Calculations on Ga$_{8}$NAs$_{4}$Sb$_{3}$ in P3m1 with PET-OMat-S (machine-learned potential) yield a volume of the unit cell of 393.4 Å³, a number of formula units Z of 1 and a volume per atom of 24.59 Å³. With r2SCAN, we obtain for Ru$_{3}$V in P6$_{3}$/mmc a volume of the unit cell of 107.5 Å³ and a number of atoms in the cell of 8. With r2SCAN+D3(BJ), we obtain for WVS4 in Cm a volume of the unit cell of 208.4 Å³ and a number of formula units Z of 2. With PBEsol, we obtain for CuNiHf in I4mm a volume of the unit cell (Z = 2) of 84.89 Å³ and a volume per atom of 14.15 Å³. With SevenNet-0 (machine-learned potential), we obtain for WHf$_{6}$Si in Pm$\bar{3}$ a volume of the unit cell of 155.9 Å³, a number of formula units Z of 1 and a volume per atom of 19.49 Å³. With EAM (force field), we obtain for Ni$_{4}$PdW in F$\bar{4}$3m a volume of the unit cell (24 atoms) of 300.0 Å³. Calculations on CuAu-ordered AlGaN$_{2}$ in P$\bar{4}$m2 with PET-OMAD-S (machine-learned potential) yield a volume of the unit cell of 43.72 Å³, a number of formula units Z of 1 and a volume per atom of 10.93 Å³. Calculations on Sn$_{4}$Si$_{3}$Ge$_{5}$ in Cm with GFN1-xTB (tight binding) yield a volume of the unit cell (Z = 2) of 626.9 Å³ and a volume per atom of 26.12 Å³. Calculations on Fe5Sn in P-3m1 with r2SCAN+rVV10 yield a volume of the unit cell (6 atoms) of 77.88 Å³. With MS-PBEl, we obtain for In$_{2}$TlMo$_{3}$Hf$_{6}$ in Cmmm a volume of the unit cell (24 atoms) of 476.4 Å³. With r2SCAN, we obtain for NiYCaH$_{5}$ in Ama2 a volume of the unit cell of 324.8 Å³ and a number of formula units Z of 4. Calculations on AlIn$_{5}$Li$_{6}$ in P3m1 with LDA yield a volume of the unit cell (12 atoms) of 216.7 Å³. With r2SCAN, we obtain for MgAgZn2 in Pmmn a volume of the unit cell (8 atoms) of 128.1 Å³ and a volume per atom of 16.01 Å³. Calculations on Mn$_{2}$MgSe$_{3}$ in P6$_{3}$/mcm with r2SCAN yield a volume of the unit cell (12 atoms) of 241.3 Å³. Calculations on 1T-NiTe$_{2}$ in P$\bar{3}$m1 with WC yield a volume of the unit cell of 66.26 Å³ and a number of atoms in the cell of 3. With HISS, we obtain for CrSn3 in I4/mmm a volume of the unit cell (Z = 4) of 387.5 Å³. Calculations on Zn$_{3}$Sb$_{2}$As$_{4}$ in I4$_{1}$22 with r2SCAN+rVV10 yield a volume of the unit cell (36 atoms) of 834.8 Å³. With optB88-vdW, we obtain for MnB4 in Immm a volume of the unit cell (10 atoms) of 73.72 Å³. Calculations on TiNbSi in P$\bar{6}$2m with PBEsol yield a volume of the unit cell (Z = 3) of 139.7 Å³. With SevenNet-0 (machine-learned potential), we obtain for Ga$_{6}$IrCa in P4/mmm a volume of the unit cell (8 atoms) of 154.1 Å³. With PBEsol, we obtain for CdZnHgSSe$_{2}$ in P1 (remark: doubtful: it relaxed to a cell whose proportions differ from the given one's by over 8%) a volume of the unit cell of 150.6 Å³ and a number of formula units Z of 1. With MACE-MPA-0 (machine-learned potential), we obtain for HfMg$_{2}$GeO$_{6}$ in R3 a volume of the unit cell (hexagonal axes, Z = 3) of 324.0 Å³. Calculations on ThCe$_{2}$Br$_{10}$ in I4/mmm with r2SCAN+U yield a volume of the unit cell (52 atoms) of 1782 Å³. With PET-OMat-S (machine-learned potential), we obtain for Cu$_{2}$PbSrSb$_{2}$ in P$\bar{3}$m1 a volume of the unit cell (Z = 1) of 155.0 Å³.